DFT results

With r2SCAN+rVV10, we obtain for Fm-3m CeO2 (110) with a Pnma Ru4Si3 (001) overlayer (remark: this method failed a lab check: work of separation) a work per unit area to separate the interface into two free surfaces of 2.86 J/m².
With r2SCAN meta-GGA, we obtain for Ge2Nd2Zn15 (R-3m) an optical absorption per unit volume of a small spherical particle in water between 400 and 700 nm of 8.4 μm²/μm³ and an optical absorption per unit volume of a small spherical particle in water between 700 and 1350 nm of 3.8 μm²/μm³.
Calculations on Au3Y2Zn6 (P-62m) with r2SCAN meta-GGA yield a width of the hyperbolic region of 0.00 eV and an average interband ε₂ between 800 and 2500 nm of 57.
With r2SCAN + spin-orbit coupling, we obtain for FrIO8P2 (C2/m) a SOC-induced valence-band spin splitting of 0.00 meV, a spin-splitting parameter α of the valence band of 0.00 eV Å, a spin splitting ΔCB of 0.00 meV and a conduction band spin splitting parameter αc of 0.00 eV Å.
Calculations on KPb31Se32 (Pm-3m) with r2SCAN+rVV10 yield an E_form of -0.68 eV atom⁻¹.
With r2SCAN meta-GGA, we obtain for AuSr6Zn (I4/mmm) a volume of 41.0 Å^3/atom.
With r2SCAN meta-GGA, we obtain for Ag3Al2La (Cmcm) an Al quadrupolar coupling constant CQ (absolute value) of 2.62 MHz and a highest pure quadrupole resonance frequency of aluminum of 0.716 MHz.
With r2SCAN meta-GGA, we obtain for CMn2 (Pnnm) a saturation magnetization of 1.95 T and a spin polarization ratio at the Fermi level of -13 %.
With r2SCAN+rVV10 shifted to the HSE06 gap, we obtain for Br9K2Nb3 (C2/m) a calculated E_onset − Eg of 0.05 eV, a direct absorption edge (α = 10 μm⁻¹) of 1.53 eV, a linear absorption coefficient (direct transitions, 589 nm) of 0.00 per μm and a theoretical maximum power conversion efficiency of a 0.5 μm thick solar cell from direct absorption of 19.3 %.
Calculations on Co4FeMn5 (P4/mmm) with r2SCAN meta-GGA yield an average interband ε₂ between 800 and 2500 nm of 43.
With r2SCAN+U, we obtain for YScCr2O8 (F222) an effective mass of holes in the a direction of 2.3 mₑ, a m*h,b of 5.9 mₑ and an effective hole mass along the crystallographic c axis of 8.5 mₑ.
Calculations on p-type conduction in Ag2F8PdSn (P-1) with r2SCAN + spin-orbit coupling (remark: The undoped crystal's own electrons and holes change the coefficient by 10 μV/K or more up to 10¹⁸ per cm³ at 900 K, and the second set's often at heavier doping and lower temperature too. Those values hang on the gap, and on giving electrons and holes the same relaxation time. r2SCAN usually makes a gap too narrow. HSE06 gives these bands a gap of 2.94 eV; The holes are so heavy that they may hop rather than move in bands, which the calculation assumes) yield a Seebeck coefficient S at T = 300 K and doping concentration 1e+18 cm⁻³ of 776 μV K⁻¹, a Seebeck coefficient S at T = 300 K and doping concentration 1e+19 cm⁻³ of 577 μV K⁻¹, a Seebeck coefficient S at T = 300 K and doping concentration 1e+20 cm⁻³ of 379 μV K⁻¹ and a Seebeck coefficient S at T = 300 K and doping concentration 1e+21 cm⁻³ of 179 μV K⁻¹.
Calculations on Ta2O5-La2O3 glass (36 mol% La2O3, balance Ta2O5) with r2SCAN+rVV10 (remark: a learned potential made the glass) yield a ρ of 7.18 g/cm3.
With r2SCAN meta-GGA, we obtain for HfTaW4 (F-43m) a free-carrier plasma frequency of 5.07 eV, an rms electron group velocity at EF of 6.50 ×10⁵ m/s and a resistivity–mean free path product (ρλ) of 12.9 ×10⁻¹⁶ Ω m².
Calculations on Ba6STe5 (C2/m) with r2SCAN+rVV10 shifted to the HSE06 gap yield a calculated E_onset − Eg of 0.36 eV, a direct absorption edge (α = 10 μm⁻¹) of 2.92 eV, a linear absorption coefficient (direct transitions, 589 nm) of 0.00 per μm and a theoretical maximum power conversion efficiency of a 0.5 μm thick solar cell from direct absorption of 7.6 %.
With r2SCAN with HSE06 band edges, we obtain for Cl incorporated on the O sublattice (Cl_O) in N2O3Zr3 (Cm) (under growth conditions most conducive to the defect, on the 2a site at (0.9, 0, 0.55)) a defect formation energy E^f for a mid-gap Fermi level of 0.87 eV.
With MS-B86bl, we obtain for AgAuCo4Hf2 (I4/mmm) a N(E) within ~0.4 eV of EF of 0.377 states/eV per atom, a degree of spin polarisation around EF of -68.35 %, a maximum spin magnetic moment on a single atom of 0.719 μ_B and a ΔE_mix vs. P4/mmm HfCo2Au and P4/mmm HfCo2Ag of -0.735 meV per atom.
With HSE06 hybrid DFT, we obtain for vanadium(III) sulphate (C2/c) a max. abs. magnetic moment per V atom (within atomic spheres) of 1.54 μ_B.
Calculations on MgCrP4O12 (C2/c) with r2SCAN+U yield an average Bader volume of Mg of 4.7 Å³, an average Bader volume of Cr of 10.0 Å³, an average Bader volume of P of 2.8 Å³ and an average Bader volume of O of 15.8 Å³.
With r2SCAN+rVV10, we obtain for Pnma Sb2S3 (100) with an I-42d AgGaTe2 (101) overlayer a work per unit area to separate the interface into two free surfaces of 0.198 J/m², a smallest cross-interface atomic separation of 2.60 Å and a dipole potential step across the interface of 0.133 eV.
With r2SCAN+rVV10, we obtain for Ge38S38Te24 glass (remark: a learned potential made the glass) a ρ of 4.083 g/cm3, an E-modulus of 24.143 GPa, a mean coordination number (MCN) of 2.740, an avg. bond length of 2.414 Å and a formation energy relative to the pure elements of -0.135 eV atom⁻¹.
With DD-RSH-CAM, we obtain for AlCu2InS3Se (P1) a calculated width of the largest electronic gap close to EF of 2.428 eV and a calculated energy separation between the highest filled and lowest empty states of 2.428 eV.
Calculations on Cu3NiSe4 (I-42m) with r2SCAN meta-GGA yield a maximum integrated spin magnetization within an atomic sphere of 0.91 μ_B.
With HLE17, we obtain for the (110) face of FH2K2Rb (I4/mmm) (t_film = 11.2 Å) a surface electron affinity (EA) of 0.84 eV.
With r2SCAN meta-GGA, we obtain for CuMnPtO6 (P-31c) a Cu spin moment magnitude (with SOC) of 0.91 μ_B, a Mn spin moment magnitude (with SOC) of 2.40 μ_B, an O spin moment magnitude (with SOC) of 0.26 μ_B and a net spin magnetic moment including spin–orbit interaction of 2.88 μB per formula unit.
With HSE06 hybrid DFT, we obtain for Nb incorporated on the Ti sublattice (Nb_Ti) in AgNi2Ti2 (P4/mbm) (substituted fraction x = 1/12) a substitutional energy of 0.76 eV.
With r2SCAN meta-GGA, we obtain for C2NiTi4 (Cmcm) a mass density of 5.26 g/cm3, a decomposition energy ΔEd (compound minus competing phases) of 39 meV per atom, an atomization energy per atom of 6.24 eV atom⁻¹ and a DOS at the Fermi level of 0.48 per eV per atom.
With DFT-LDA, we obtain for Co2HfSi2 (I4/mmm) a N(E) within ~0.2 eV of EF of 0.500 states/eV per atom.
Calculations on conduction electrons in thorium diarsenide (Pnma) with HSE06 + spin-orbit coupling yield a Seebeck coefficient S at T = 300 K and doping concentration 1e+18 cm⁻³ of 23 μV K⁻¹, a Seebeck coefficient S at T = 300 K and doping concentration 1e+19 cm⁻³ of 21 μV K⁻¹, a Seebeck coefficient S at T = 300 K and doping concentration 1e+20 cm⁻³ of 3 μV K⁻¹ and a Seebeck coefficient S at T = 300 K and doping concentration 1e+21 cm⁻³ of -23 μV K⁻¹.
With GW (G0W0@r2SCAN), we obtain for silver diphosphide (P2_1/c) a calculated smallest direct band-gap energy Eg,dir of 1.24 eV, a VBM quasiparticle weight Z of 0.77, a quasiparticle residue at the bottom of the conduction band of 0.78, a calculated band gap in the presence of spin-orbit coupling of 1.14 eV and a calculated minimum direct band gap with spin-orbit coupling of 1.24 eV.
With r2SCAN meta-GGA, we obtain for GeLaS3 (P2_1/c) a mass-specific isochoric heat capacity at 298 K of 0.369 J g⁻¹ K⁻¹.
With r2SCAN + spin-orbit coupling, we obtain for conduction electrons in silver(I) sulfide (Cmcm) a Seebeck coefficient S at T = 900 K and doping concentration 1e+18 cm⁻³ of -559 μV K⁻¹, a Seebeck coefficient S at T = 900 K and doping concentration 1e+19 cm⁻³ of -364 μV K⁻¹, a Seebeck coefficient S at T = 900 K and doping concentration 1e+20 cm⁻³ of -194 μV K⁻¹ and a Seebeck coefficient S at T = 900 K and doping concentration 1e+21 cm⁻³ of -106 μV K⁻¹.